| formula | space group | method | result |
|---|---|---|---|
| Gd2Pt4ZnSi3 | P-4m2, tetragonal | r2SCAN meta-GGA | NN Pt–Si separation 2.35 angstrom; NN Pt–Zn separation 2.49 angstrom; NN Gd–Pt separation 3.17 angstrom |
| Nb8Al | Fmmm, orthorhombic | r2SCAN meta-GGA | smallest niobium–niobium separation d_min 2.77 angstrom; NN Nb–Al separation 2.86 angstrom |
| La2U2S9 | Pmma, orthorhombic | r2SCAN meta-GGA | smallest sulfur–sulfur separation d_min 2.50 angstrom; NN U–S separation 2.75 angstrom; NN La–S separation 2.92 angstrom |
| Cu2RhTe4 | Imma | r2SCAN meta-GGA | NN Cu–Te separation 2.54 angstrom; NN Rh–Te separation 2.64 angstrom |
| NbAl12 | Im-3 | r2SCAN meta-GGA | NN Nb–Al separation 2.75 angstrom |
| Hg3PaTe2Cl6 | P21/c, monoclinic | r²SCAN+rVV10 | NN Pa–Cl separation 2.65 angstrom; NN Hg–Te separation 2.69 angstrom |
| (NH4)2Pd(C2O4)2·2H2O | P21/c, monoclinic | r²SCAN+rVV10 | NN H–O separation 0.97 angstrom; NN N–H separation 1.03 angstrom; NN C–O separation 1.22 angstrom; NN Pd–O separation 2.01 angstrom |
| La2Ni3RuP4 | P-4m2, tetragonal | r2SCAN meta-GGA | NN Ni–P separation 2.28 angstrom; NN Ru–P separation 2.40 angstrom; NN La–P separation 3.06 angstrom |
| Ag3(AsO4)2 | P-1, triclinic | r2SCAN meta-GGA | NN As–O separation 1.66 angstrom; NN Ag–O separation 2.04 angstrom |
| LaTiTaO6 | Pna21, orthorhombic | r2SCAN meta-GGA | NN Ti–O separation 1.86 angstrom; NN Ta–O separation 1.89 angstrom; NN La–O separation 2.47 angstrom |
| TaPt9Ga2 | P4/mmm, tetragonal | r2SCAN meta-GGA | NN Pt–Ga separation 2.71 angstrom; smallest platinum–platinum separation d_min 2.76 angstrom; NN Ta–Pt separation 2.76 angstrom |
| AcAgPb | P63mc, hexagonal | r2SCAN meta-GGA | NN Ag–Pb separation 2.91 angstrom; NN Ac–Ag separation 3.40 angstrom |
| Mn2Ni9Sn | P4/mmm, tetragonal | r2SCAN meta-GGA | smallest nickel–nickel separation d_min 2.49 angstrom; NN Mn–Ni separation 2.50 angstrom; NN Ni–Sn separation 2.55 angstrom |
| Ni2RhZn2 | C2/m, monoclinic | r2SCAN meta-GGA | NN Ni–Zn separation 2.52 angstrom; NN Ni–Rh separation 2.55 angstrom |
| Cs2NiFe(CN)6 | Fm-3m | r2SCAN meta-GGA | NN C–N separation 1.17 angstrom; NN Fe–C separation 1.88 angstrom; NN Ni–N separation 2.06 angstrom; NN Cs–N separation 3.64 angstrom |
| Fe5Co3 | Cmmm, orthorhombic | r2SCAN meta-GGA | NN Fe–Co separation 2.45 angstrom; smallest iron–iron separation d_min 2.46 angstrom |
| Cm3Si2S8Br | C2/c, monoclinic | r2SCAN meta-GGA | NN Si–S separation 2.11 angstrom; d_NN(Cm–S) 2.87 angstrom; d_NN(Cm–Br) 2.94 angstrom |
| Sr3Ge5 | P-62m | r2SCAN meta-GGA | smallest germanium–germanium separation d_min 2.51 angstrom; NN Sr–Ge separation 3.33 angstrom |
| Mn2RhAu | Pmmm, orthorhombic | r2SCAN meta-GGA | smallest manganese–manganese separation d_min 2.65 angstrom; NN Mn–Rh separation 2.67 angstrom; NN Mn–Au separation 2.77 angstrom |
| Li4Dy3BiS8 | R-3m, rhombohedral | r2SCAN meta-GGA | NN Li–S separation 2.70 angstrom; NN Dy–S separation 2.74 angstrom; NN Bi–S separation 2.79 angstrom |
| YBiGeO5 | Pbca, orthorhombic | r2SCAN meta-GGA | NN Ge–O separation 1.74 angstrom; NN Bi–O separation 2.15 angstrom; NN Y–O separation 2.30 angstrom |
| Nb2MnIn | P4/mmm, tetragonal | r2SCAN meta-GGA | NN Nb–Mn separation 2.85 angstrom; smallest indium–indium separation d_min 2.91 angstrom |
| C15H15F2N3O4S | P-1, triclinic | r²SCAN+rVV10 | NN H–N separation 1.02 angstrom; NN C–H separation 1.08 angstrom; NN C–O separation 1.23 angstrom; NN O–N separation 1.23 angstrom; NN C–F separation 1.35 angstrom; NN C–N separation 1.37 angstrom |
| HfZrCoNi | F-43m, cubic | r2SCAN meta-GGA | NN Hf–Co separation 2.76 angstrom; NN Zr–Co separation 2.76 angstrom; NN Zr–Ni separation 2.76 angstrom |
| Ag2V2O7 | C2/m, monoclinic | r2SCAN meta-GGA | NN V–O separation 1.68 angstrom; NN Ag–O separation 2.12 angstrom |
| Sc6GeTe3S2 | C2/m, monoclinic | r2SCAN meta-GGA | NN Sc–S separation 2.64 angstrom; NN Sc–Ge separation 2.66 angstrom; NN Sc–Te separation 2.97 angstrom |
| FrRb2Ga9 | I-4m2, tetragonal | r2SCAN meta-GGA | smallest gallium–gallium separation d_min 2.45 angstrom; NN Fr–Ga separation 3.69 angstrom; smallest rubidium–rubidium separation d_min 3.69 angstrom |
| Hg3UBr6 | Pnnm, orthorhombic | r²SCAN+rVV10 | NN U–Br separation 2.65 angstrom; smallest mercury–mercury separation d_min 2.69 angstrom |
| RbCaBiCl6 | P-31c | r²SCAN+rVV10 | NN Bi–Cl separation 2.72 angstrom; NN Ca–Cl separation 2.73 angstrom; NN Rb–Cl separation 3.24 angstrom |
| C15H18BrNO4S | P21, monoclinic | r²SCAN+rVV10 | NN C–Br separation 1.91 angstrom |
| RbAgPuCl5 | C2/c, monoclinic | r²SCAN+rVV10 | NN Ag–Cl separation 2.57 angstrom; NN Pu–Cl separation 2.70 angstrom; NN Rb–Cl separation 3.21 angstrom |
| BaSr2Zn2Ga2 | R-3m, rhombohedral | r²SCAN+rVV10 | NN Zn–Ga separation 2.57 angstrom; NN Sr–Ga separation 3.28 angstrom; NN Ba–Zn separation 3.57 angstrom |